According to r2SCAN+rVV10 and r2SCAN, SrYScTe4 (space group P2/m) has an α<sub>e</sub> of 1.11, an e⁻ polaron binding energy of 28 meV, an electron polaron effective mass of 0.58 m_0, a Fröhlich α (holes) of 0.904, a hole polaron binding energy of 22 meV and a m<sub>pol</sub> (holes) of 0.37 m_0.
According to r2SCAN+rVV10 and r2SCAN, Ca<sub>4</sub>Sb<sub>2</sub>S (space group I-42d, no. 122) has an α<sub>e</sub> of 1.78, an e⁻ polaron binding energy of 41 meV, an electron polaron effective mass of 0.94 m_0, a Fröhlich α (holes) of 1.46, a hole polaron binding energy of 32 meV and a m<sub>pol</sub> (holes) of 0.61 m_0.
At the r2SCAN level, Ag2CdZn3Ga2S8 (space group P1) shows an α<sub>e</sub> of 0.496, an e⁻ polaron binding energy of 19 meV, an electron polaron effective mass of 0.20 m_0, a Fröhlich α (holes) of 1.17, a hole polaron binding energy of 46 meV and an effective LO phonon energy ħω_LO of 38 meV.
At the r2SCAN level, Sr<sub>3</sub>Ga<sub>4</sub>O<sub>9</sub> (space group P-1, no. 2) shows an α<sub>e</sub> of 2.29, an e⁻ polaron binding energy of 117 meV, an electron polaron effective mass of 0.60 m_0 and an effective LO phonon energy ħω_LO of 50 meV.
According to r2SCAN+rVV10 and r2SCAN, LiBaSb (space group P6<sub>3</sub>/mmc, no. 194) has an α<sub>e</sub> of 1.23, an e⁻ polaron binding energy of 22 meV, an electron polaron effective mass of 0.49 m_0, a Fröhlich α (holes) of 1.01, a hole polaron binding energy of 18 meV and a m<sub>pol</sub> (holes) of 0.38 m_0.
According to r2SCAN, Ca<sub>2</sub>ZnAsP (space group Cmc2<sub>1</sub>, no. 36) has an α<sub>e</sub> of 0.727, an e⁻ polaron binding energy of 24 meV, an electron polaron effective mass of 0.41 m_0, a Fröhlich α (holes) of 0.787, a hole polaron binding energy of 26 meV and a m<sub>pol</sub> (holes) of 0.51 m_0.
At the r2SCAN level, Sr<sub>2</sub>TiO<sub>4</sub> (space group P2<sub>1</sub>/c, no. 14) shows an α<sub>e</sub> of 3.60, an e⁻ polaron binding energy of 195 meV, a Fröhlich α (holes) of 7.19 and an effective LO phonon energy ħω_LO of 51 meV.
According to r2SCAN, spinel MgRh<sub>2</sub>O<sub>4</sub> (space group Fd-3m, no. 227) has an α<sub>e</sub> of 0.675, an e⁻ polaron binding energy of 50 meV, an electron polaron effective mass of 0.75 m_0, a Fröhlich α (holes) of 1.52, a hole polaron binding energy of 115 meV and a m<sub>pol</sub> (holes) of 4.4 m_0.
At the r2SCAN+rVV10 and r2SCAN level, SrB<sub>2</sub>Se<sub>6</sub> (space group Cmc2<sub>1</sub>, no. 36) shows an α<sub>e</sub> of 1.85, an e⁻ polaron binding energy of 32 meV, an electron polaron effective mass of 1.3 m_0 and an effective LO phonon energy ħω_LO of 16 meV.
At the r2SCAN level, monoclinic Ba<sub>2</sub>MgSi<sub>2</sub>O<sub>7</sub> shows an α<sub>e</sub> of 2.80, an e⁻ polaron binding energy of 143 meV, an electron polaron effective mass of 0.82 m_0, a Fröhlich α (holes) of 9.34 and an effective LO phonon energy ħω_LO of 49 meV.
According to r2SCAN, GaAl<sub>3</sub>N<sub>4</sub> (space group Cm, no. 8) has an α<sub>e</sub> of 0.648, an e⁻ polaron binding energy of 70 meV, an electron polaron effective mass of 0.32 m_0, a Fröhlich α (holes) of 1.63, a hole polaron binding energy of 177 meV and a m<sub>pol</sub> (holes) of 2.3 m_0.
At the r2SCAN level, NaNbS6 (space group Cc) shows an α<sub>e</sub> of 3.06, an e⁻ polaron binding energy of 65 meV, an electron polaron effective mass of 6.8 m_0, a Fröhlich α (holes) of 2.58, a hole polaron binding energy of 55 meV and a m<sub>pol</sub> (holes) of 4.5 m_0.
According to r2SCAN, RhAsTe (space group P2<sub>1</sub>3, no. 198) has an α<sub>e</sub> of 0.263, an e⁻ polaron binding energy of 7.6 meV, an electron polaron effective mass of 1.8 m_0, a Fröhlich α (holes) of 0.100, a hole polaron binding energy of 2.9 meV and a m<sub>pol</sub> (holes) of 0.30 m_0.
At the r2SCAN level, La<sub>2</sub>Ag<sub>2</sub>O<sub>2</sub>SeS (space group P4mm, no. 99) shows an α<sub>e</sub> of 1.31, an e⁻ polaron binding energy of 48 meV, an electron polaron effective mass of 0.43 m_0, a Fröhlich α (holes) of 2.02, a hole polaron binding energy of 75 meV and a m<sub>pol</sub> (holes) of 1.2 m_0.
At the r2SCAN+rVV10 and r2SCAN level, Sr2AlGeP (space group P21/m) shows an α<sub>e</sub> of 0.628, an e⁻ polaron binding energy of 15 meV, an electron polaron effective mass of 0.47 m_0, a Fröhlich α (holes) of 0.558, a hole polaron binding energy of 13 meV and a m<sub>pol</sub> (holes) of 0.27 m_0.
According to r2SCAN, ilmenite-type LiNbO<sub>3</sub> (space group R-3, no. 148) has an α<sub>e</sub> of 5.52, a Fröhlich α (holes) of 3.89, a hole polaron binding energy of 324 meV and an effective LO phonon energy ħω_LO of 79 meV.
According to r2SCAN, Sr3Al2O6 (space group I4/mmm) has an α<sub>e</sub> of 2.47, an e⁻ polaron binding energy of 172 meV, an electron polaron effective mass of 1.1 m_0 and an effective LO phonon energy ħω_LO of 68 meV.
According to r2SCAN, Zn<sub>4</sub>B<sub>2</sub>S<sub>6</sub>O<sub>25</sub> (space group P-3, no. 147) has an α<sub>e</sub> of 2.80, an e⁻ polaron binding energy of 185 meV, an electron polaron effective mass of 1.0 m_0, a Fröhlich α (holes) of 10.5 and an effective LO phonon energy ħω_LO of 63 meV.
At the r2SCAN level, Pb<sub>3</sub>Ga<sub>10</sub>GeO<sub>20</sub> (space group C2/m, no. 12) shows an α<sub>e</sub> of 3.62, an e⁻ polaron binding energy of 155 meV, an electron polaron effective mass of 1.8 m_0, a Fröhlich α (holes) of 8.61 and an effective LO phonon energy ħω_LO of 40 meV.
At the r2SCAN level, MgO (space group Pm-3m) shows an α<sub>e</sub> of 2.10, an e⁻ polaron binding energy of 168 meV, an electron polaron effective mass of 0.47 m_0, a Fröhlich α (holes) of 4.61, a hole polaron binding energy of 384 meV and an effective LO phonon energy ħω_LO of 78 meV.
At the r2SCAN+rVV10 and r2SCAN level, K<sub>3</sub>VS<sub>4</sub> (space group Pnma, no. 62) shows an α<sub>e</sub> of 5.55, a Fröhlich α (holes) of 4.13, a hole polaron binding energy of 100 meV, a m<sub>pol</sub> (holes) of 4.9 m_0 and an effective LO phonon energy ħω_LO of 23 meV.
According to r2SCAN+rVV10 and r2SCAN, CdZnTeSe (space group R3m, no. 160) has an α<sub>e</sub> of 0.320, an e⁻ polaron binding energy of 8.0 meV, an electron polaron effective mass of 0.11 m_0, a Fröhlich α (holes) of 0.679, a hole polaron binding energy of 17 meV and a m<sub>pol</sub> (holes) of 0.54 m_0.
At the r2SCAN+rVV10 and r2SCAN level, La3CuSnSe7 (space group P6_3) shows an α<sub>e</sub> of 1.37, an e⁻ polaron binding energy of 30 meV, an electron polaron effective mass of 0.91 m_0, a Fröhlich α (holes) of 1.69, a hole polaron binding energy of 36 meV and a m<sub>pol</sub> (holes) of 1.3 m_0.
At the r2SCAN level, BaCaTi<sub>2</sub>O<sub>6</sub> (space group Amm2, no. 38) shows an α<sub>e</sub> of 2.45, an e⁻ polaron binding energy of 196 meV, an electron polaron effective mass of 1.7 m_0, a Fröhlich α (holes) of 3.21, a hole polaron binding energy of 259 meV and a m<sub>pol</sub> (holes) of 4.3 m_0.
At the r2SCAN+rVV10 and r2SCAN level, C<sub>7</sub>H<sub>7</sub>MgNO<sub>6</sub> (space group C2/c, no. 15) shows an α<sub>e</sub> of 4.08, an e⁻ polaron binding energy of 258 meV, a Fröhlich α (holes) of 5.47, a hole polaron binding energy of 344 meV and an effective LO phonon energy ħω_LO of 60 meV.
At the r2SCAN+rVV10 and r2SCAN level, BaYAgTe<sub>2</sub>Se (space group Cmcm, no. 63) shows an α<sub>e</sub> of 1.27, an e⁻ polaron binding energy of 26 meV, an electron polaron effective mass of 0.65 m_0, a Fröhlich α (holes) of 1.14, a hole polaron binding energy of 24 meV and a m<sub>pol</sub> (holes) of 0.47 m_0.
At the r2SCAN level, K<sub>3</sub>Ta<sub>3</sub>O<sub>6</sub>(BO<sub>3</sub>)<sub>2</sub> (space group P-62m, no. 189) shows an α<sub>e</sub> of 2.55, an e⁻ polaron binding energy of 199 meV, an electron polaron effective mass of 1.1 m_0, a Fröhlich α (holes) of 7.60 and an effective LO phonon energy ħω_LO of 75 meV.
According to r2SCAN, SrCaHf<sub>2</sub>O<sub>6</sub> (space group Pmc2<sub>1</sub>, no. 26) has an α<sub>e</sub> of 2.66, an e⁻ polaron binding energy of 198 meV, an electron polaron effective mass of 1.4 m_0, a Fröhlich α (holes) of 4.92, a hole polaron binding energy of 380 meV and an effective LO phonon energy ħω_LO of 71 meV.
According to r2SCAN, Hf2Ni2AlBi (space group I-42d) has an α<sub>e</sub> of 0.182, an e⁻ polaron binding energy of 5.4 meV, an electron polaron effective mass of 0.57 m_0, a Fröhlich α (holes) of 0.292, a hole polaron binding energy of 8.7 meV and an effective LO phonon energy ħω_LO of 30 meV.
At the r2SCAN+rVV10 and r2SCAN level, Ca<sub>3</sub>BiP (space group Pnma, no. 62) shows an α<sub>e</sub> of 0.813, an e⁻ polaron binding energy of 18 meV, a Fröhlich α (holes) of 1.13 and a hole polaron binding energy of 25 meV.
At the r2SCAN+rVV10 and r2SCAN level, MgAl<sub>2</sub>Te<sub>2</sub>Se<sub>2</sub> (space group P1, no. 1) shows an α<sub>e</sub> of 0.621, an e⁻ polaron binding energy of 24 meV, an electron polaron effective mass of 0.42 m_0 and an effective LO phonon energy ħω_LO of 38 meV.
At the r2SCAN+rVV10 and r2SCAN level, TlTmTe<sub>2</sub> (space group R-3m, no. 166) shows an α<sub>e</sub> of 1.46, an e⁻ polaron binding energy of 23 meV, an electron polaron effective mass of 0.66 m_0, a Fröhlich α (holes) of 0.854, a hole polaron binding energy of 14 meV and a m<sub>pol</sub> (holes) of 0.24 m_0.